* CrGa2O4 in P-3m1: r²SCAN+rVV10 unit-cell volume 79.35 Å³, number of formula units Z 1
* cubic HgCsRbTe in F-43m, No. 216: PET-OMat-S (machine-learned potential) unit-cell volume 715.4 Å³, number of formula units Z 4
* cubic Pd3SrO4 in Pm-3n, No. 223: r²SCAN+rVV10 unit-cell volume (Z = 2) 197.6 Å³
* triclinic WScMg2S3O3 in P1, No. 1: r²SCAN+D3(BJ)-ATM unit-cell volume 156.2 Å³, number of atoms in the cell 10
* triclinic C18H14O2S2 in P-1, No. 2: rVV10 unit-cell volume 367.9 Å³, number of formula units Z 1
* TiSnPtSe6 in P312: vdW-DF2 unit-cell volume (Z = 1) 245.0 Å³
* tetragonal Ga2CuTa in P4/mmm, No. 123: LAK unit-cell volume (Z = 1) 60.73 Å³
* Ta3Ge in P42/n: r²SCAN+rVV10 unit-cell volume 547.5 Å³, number of atoms in the cell 32, volume per atom 17.11 Å³
* trigonal Os2SrO6 in P-31m, No. 162: DFT-HSE06 unit-cell volume 126.2 Å³, number of atoms in the cell 9
* BaPtGaSn2 in I4mm: optB86b-vdW unit-cell volume (10 atoms) 251.4 Å³
* rhombohedral ordered KIn1.5Ga1.5 in R3m, No. 160: PET-MAD-S 1.6 (machine-learned potential) unit-cell volume (hexagonal axes) 660.5 Å³, number of atoms in the cell 24
* rhombohedral WMnAg2O6 in R3, No. 146: DFT-PBEsol unit-cell volume (hexagonal axes, Z = 3) 366.4 Å³